DFT results

At the DFT-PBEsol level, TaVO5 (P-1) shows a volume of the conventional unit cell of 155.1 Å³, a number of atoms in the cell of 14 and a volume per atom of 11.08 Å³.

According to r²SCAN+rVV10, CsRbKAuPb3Sn (Pmn21) has a unit cell volume (16 atoms) of 624.6 Å³.

At the MACE-MPA-0 (machine-learned potential) level, AgTlTe (Cmcm, No. 63) (remark: doubtful: it relaxed to a cell whose proportions differ from the given one's by over 8%) shows a cell volume (Z = 4) of 359.0 Å³.

According to DFT-r2SCAN, Li2MgPb3 (P4/mmm, No. 123) has a cell volume V of 140.8 Å³ and a number of formula units Z of 1.

At the DFT-PBEsol level, Heusler MnRh2Sn (Fm-3m) shows a conventional cell volume (16 atoms) of 238.9 Å³.

According to DFT-PBEsol, Ca3Ag3PAs2 (P-6, No. 174) has a cell volume (9 atoms) of 180.9 Å³.

According to DFT-HSE06, BaSr2Tc2O7 (I4/mmm, No. 139) has a unit cell volume (24 atoms) of 325.4 Å³ and a volume per atom of 13.56 Å³.

At the MACE-MPA-0 (machine-learned potential) level, Cu6InSn (P-6m2, No. 187) shows a cell volume (Z = 1) of 115.4 Å³.

At the DFT-r2SCAN level, potassium yttrium tetrafluoride (Cmcm, No. 63) shows a conventional cell volume (Z = 4) of 473.5 Å³.

At the DFT-r2SCAN level, AuCuSn8 (C222, No. 21) shows a unit cell volume (Z = 2) of 492.8 Å³.

At the DFT-PBEsol level, CaPd2Al (Pmmn) shows a cell volume of 156.1 Å³ and a number of atoms in the cell of 8.

According to DFT-PBEsol, CaNi2Ge2 (I4/mmm, No. 139) has a cell volume of 161.5 Å³ and a number of atoms in the cell of 10.

At the DFT-r2SCAN level, Li2Mn3CuP3 (P4/nmm) shows a cell volume (18 atoms) of 282.6 Å³ and a volume per atom of 15.70 Å³.

According to PBE+U, AgFeHf2F11 (C2/m, No. 12) has a conventional cell volume of 460.2 Å³ and a number of atoms in the cell of 30.

According to DFT-HSE06, NaLiTiTeO6 (R3, No. 146) has a unit cell volume (hexagonal axes) of 361.7 Å³, a number of atoms in the cell of 30 and a volume per atom of 12.06 Å³.

At the AM05 level, Ba2Al7Ge (P-4m2, No. 115) shows a unit cell volume of 229.0 Å³ and a number of atoms in the cell of 10.

At the DFT-PBEsol level, V2Se3 (R-3c, No. 167) (remark: not the ground state; doubtful) shows a unit-cell volume (hexagonal axes, 30 atoms) of 526.7 Å³.

According to DFT-PBEsol, Hf2Li (I4/mmm, No. 139) has a cell volume of 122.1 Å³ and a number of formula units Z of 2.

According to r²SCAN+rVV10, AgZnInSe3 (Cm, No. 8) has a cell volume (12 atoms) of 309.1 Å³.

At the PBE+rVV10L level, SnPb3Te4 (Pm-3m, No. 221) shows a cell volume V of 271.9 Å³ and a number of atoms in the cell of 8.

According to DFT-PBE, lithium aluminum disulfide (I-42d, No. 122) has a unit-cell volume (Z = 4) of 324.0 Å³.

According to DFT-PBEsol, ZrRuCoP2 (I-4m2, No. 119) has a cell volume V of 133.9 Å³ and a number of atoms in the cell of 10.

According to DFT-PBEsol, Hf2Ni2GeSi3 (Pm, No. 6) has a volume of the conventional unit cell of 118.9 Å³, a number of atoms in the cell of 8 and a volume per atom of 14.86 Å³.

According to r²SCAN+U, SrZnFe(PO4)2 (P-1, No. 2) has a volume of the unit cell (26 atoms) of 311.7 Å³ and a volume per atom of 11.99 Å³.